{"compound": "RhZr3N", "space_group": "Cmcm, no. 63", "method": "r²SCAN, harmonic", "upper edge divided by lower edge of the lowest-frequency gap in the r2SCAN phonon spectrum (set to 1 without a gap)": 1.53, "zero-point energy (r2SCAN) [meV per atom]": 40.4, "S_vib(298 K, r2SCAN) [J/(mol K)]": 143.0}
{"compound": "Al8C3N4", "space_group": "R-3m", "method": "r2SCAN meta-GGA", "molar heat capacity at constant volume at 50 K [J/(mol K)]": 8, "molar heat capacity at constant volume at 100 K [J/(mol K)]": 54, "molar heat capacity at constant volume at 200 K [J/(mol K)]": 164, "molar heat capacity at constant volume at 298 K [J/(mol K)]": 238, "molar heat capacity at constant volume at 600 K [J/(mol K)]": 328, "molar heat capacity at constant volume at 1000 K [J/(mol K)]": 357}
{"compound": "Cr3Ir", "space_group": "Pm-3n", "method": "PBEsol+DMFT", "electronic specific heat coefficient [mJ/(mol K²)]": 22.600}
{"compound": "Zn2Pd5Ca2Sb", "space_group": "P4/mbm, no. 127", "method": "r2SCAN meta-GGA", "ΔE_hull [meV per atom]": 65, "cohesion energy [eV/atom]": 3.71, "density of states at the Fermi level [per eV per atom]": 0.23, "γ_band [mJ/(mol K²)]": 5.5, "theoretical density [g/cc]": 8.01, "ΔEf with SOC [eV/atom]": -0.687}
{"compound": "Ba2Ho(BO3)2Cl", "space_group": "P21/m", "method": "r2SCAN meta-GGA", "S_vib at 50 K [J/(mol K)]": 31, "S_vib at 100 K [J/(mol K)]": 95, "S_vib at 200 K [J/(mol K)]": 200, "S_vib at 298 K [J/(mol K)]": 281, "S_vib at 600 K [J/(mol K)]": 449, "S_vib at 1000 K [J/(mol K)]": 589}
{"compound": "Mg2Sr2Ba", "space_group": "P4/mbm, no. 127", "method": "r2SCAN meta-GGA", "ΔE_hull [meV per atom]": 68, "density of states at the Fermi level [per eV per atom]": 0.82, "γ_band [mJ/(mol K²)]": 9.60, "theoretical density [g/cc]": 2.91}
{"compound": "Sr2NiAuAl4", "space_group": "Amm2", "method": "PBEsol+DMFT", "electronic specific heat coefficient [mJ/(mol K²)]": 9.496}
{"compound": "HoZn5", "space_group": "P63/mmc", "method": "r2SCAN meta-GGA", "ΔE_hull [meV per atom]": 13, "density of states at the Fermi level [per eV per atom]": 0.25, "γ_band [mJ/(mol K²)]": 3.48, "theoretical density [g/cc]": 8.27}
{"compound": "Ni3La2Si", "space_group": "Fmmm, no. 69", "method": "r2SCAN meta-GGA", "ΔE_hull [meV per atom]": 75, "cohesion energy [eV/atom]": 4.87, "density of states at the Fermi level [per eV per atom]": 0.62, "γ_band [mJ/(mol K²)]": 8.82, "theoretical density [g/cc]": 6.74}
{"compound": "PtVS4", "space_group": "C2/m, no. 12", "system": "sheet, 1 layer", "method": "PBEsol+DMFT", "electronic specific heat coefficient [mJ/(mol K²)]": 15.834}
{"compound": "CrB3", "space_group": "R-3m, no. 166", "method": "r2SCAN meta-GGA", "minimum optical phonon frequency ω_min at the Γ point (imaginary modes negative) [cm^-1]": 291.9, "isotropically averaged linear thermal expansion coefficient (TEC) at room temperature [10⁻⁶/K]": 3.828, "Grüneisen parameter at room temperature": 0.979, "Cp at room temperature [J/(mol K)]": 57.88, "entropy S at T = 298.15 K [J/(mol K)]": 38.160}
{"compound": "Pd3CaBa2Sb4", "space_group": "P-4m2, no. 115", "method": "r²SCAN+rVV10", "ΔE_hull [meV per atom]": 67, "cohesion energy [eV/atom]": 4.04, "density of states at the Fermi level [per eV per atom]": 0.42, "γ_band [mJ/(mol K²)]": 10.0, "theoretical density [g/cc]": 7.06, "ΔEf with SOC [eV/atom]": -0.918}